Calculations on NbP2S6 (P1, #1) with r²SCAN+rVV10 yield an upper limit of the phonon spectrum of 616 cm⁻¹, a highest LO phonon frequency at Γ of 614 cm⁻¹, a DOS-weighted average phonon frequency ω_av of 271 cm⁻¹, a Debye temperature from the mean phonon frequency of 519 K, a widest gap in the phonon density of states of 84 cm⁻¹ and a ZPE of 50.3 meV per atom.

With r²SCAN, we obtain for tetragonal Mo5Si3 (I4/mcm) an upper limit of the phonon spectrum of 483 cm⁻¹, a DOS-weighted average phonon frequency ω_av of 246 cm⁻¹, a Debye temperature from the mean phonon frequency of 471 K, a widest gap in the phonon density of states of 0 cm⁻¹, a ZPE of 45.7 meV per atom and a c_v at 298 K of 0.311 J/(g K). As measured, it has a Debye temperature of 521 K.

With r²SCAN, we obtain for CeVO4Cl (C2/m, #12) an upper limit of the phonon spectrum of 977 cm⁻¹, a highest LO phonon frequency at Γ of 977 cm⁻¹, a DOS-weighted average phonon frequency ω_av of 322 cm⁻¹, a Debye temperature from the mean phonon frequency of 618 K, a widest gap in the phonon density of states of 199 cm⁻¹ and a ZPE of 59.9 meV per atom.

With r²SCAN+rVV10, we obtain for zincblende magnesium selenide an upper limit of the phonon spectrum of 345 cm⁻¹, a highest LO phonon frequency at Γ of 345 cm⁻¹, a DOS-weighted average phonon frequency ω_av of 193 cm⁻¹, a Debye temperature from the mean phonon frequency of 371 K, a widest gap in the phonon density of states of 96 cm⁻¹ and a ZPE of 35.9 meV per atom.

With r²SCAN, we obtain for trivanadium tetrasulfide (C2/m, #12) (remark: may be too low, without LO-TO splitting) an upper limit of the phonon spectrum of 398 cm⁻¹.

With r²SCAN+U, we obtain for Ba3MnSb2O9 (C2/c, #15) an upper limit of the phonon spectrum of 738 cm⁻¹, a DOS-weighted average phonon frequency ω_av of 295 cm⁻¹, a Debye temperature from the mean phonon frequency of 567 K, a widest gap in the phonon density of states of 22 cm⁻¹, a ZPE of 55.0 meV per atom and a c_v at 298 K of 0.358 J/(g K).

Calculations on strontium molybdate (P21/c, #14) with r²SCAN yield an upper limit of the phonon spectrum of 939 cm⁻¹, a highest LO phonon frequency at Γ of 938 cm⁻¹, a DOS-weighted average phonon frequency ω_av of 351 cm⁻¹, a Debye temperature from the mean phonon frequency of 674 K, a widest gap in the phonon density of states of 404 cm⁻¹ and a ZPE of 65.3 meV per atom. As measured, SrMoO4 (scheelite, I41/a) has a Debye temperature of 252 K (from elastic constants).

Calculations on TiFeAl2 (F-43m) with r²SCAN (remark: may be too low, without LO-TO splitting) yield an upper limit of the phonon spectrum of 420 cm⁻¹.

With r²SCAN+rVV10, we obtain for C2H3CuO2 (P21/m) (remark: has imaginary modes) an upper limit of the phonon spectrum of 3173 cm⁻¹.

With r²SCAN+rVV10, we obtain for Cs2Ga2As2O (C2/m, #12) an upper limit of the phonon spectrum of 725 cm⁻¹, a highest LO phonon frequency at Γ of 725 cm⁻¹, a DOS-weighted average phonon frequency ω_av of 161 cm⁻¹, a Debye temperature from the mean phonon frequency of 310 K, a widest gap in the phonon density of states of 360 cm⁻¹ and a ZPE of 30.0 meV per atom.

With r²SCAN, we obtain for Ba2Ag2SeSF2 (P4mm, #99) an upper limit of the phonon spectrum of 345 cm⁻¹, a highest LO phonon frequency at Γ of 345 cm⁻¹, a DOS-weighted average phonon frequency ω_av of 137 cm⁻¹, a Debye temperature from the mean phonon frequency of 262 K, a widest gap in the phonon density of states of 0 cm⁻¹ and a ZPE of 25.4 meV per atom.

With r²SCAN+U, we obtain for HTB-FeF3 (Cmcm) an upper limit of the phonon spectrum of 653 cm⁻¹, a highest LO phonon frequency at Γ of 653 cm⁻¹, a DOS-weighted average phonon frequency ω_av of 293 cm⁻¹, a Debye temperature from the mean phonon frequency of 561 K, a widest gap in the phonon density of states of 67 cm⁻¹ and a ZPE of 54.4 meV per atom.

Calculations on MgZnO2 (I-42d, #122) with r²SCAN yield an upper limit of the phonon spectrum of 661 cm⁻¹, a highest LO phonon frequency at Γ of 661 cm⁻¹, a DOS-weighted average phonon frequency ω_av of 363 cm⁻¹, a Debye temperature from the mean phonon frequency of 696 K, a widest gap in the phonon density of states of 24 cm⁻¹ and a ZPE of 67.5 meV per atom.

Calculations on In2MoSbO8 (Cmmm, #65) with r²SCAN+U yield an upper limit of the phonon spectrum of 813 cm⁻¹, a highest LO phonon frequency at Γ of 805 cm⁻¹, a DOS-weighted average phonon frequency ω_av of 372 cm⁻¹, a Debye temperature from the mean phonon frequency of 714 K, a widest gap in the phonon density of states of 0 cm⁻¹ and a ZPE of 69.2 meV per atom.

With r²SCAN, we obtain for Ru2B3 (P63/mmc, #194) an upper limit of the phonon spectrum of 758 cm⁻¹, a DOS-weighted average phonon frequency ω_av of 455 cm⁻¹, a Debye temperature from the mean phonon frequency of 873 K, a widest gap in the phonon density of states of 114 cm⁻¹, a ZPE of 84.6 meV per atom and a c_v at 298 K of 0.356 J/(g K).

Calculations on YAM (yttrium aluminum monoclinic) with r²SCAN yield an upper limit of the phonon spectrum of 916 cm⁻¹, a highest LO phonon frequency at Γ of 916 cm⁻¹, a DOS-weighted average phonon frequency ω_av of 378 cm⁻¹, a Debye temperature from the mean phonon frequency of 724 K, a widest gap in the phonon density of states of 94 cm⁻¹ and a ZPE of 70.2 meV per atom.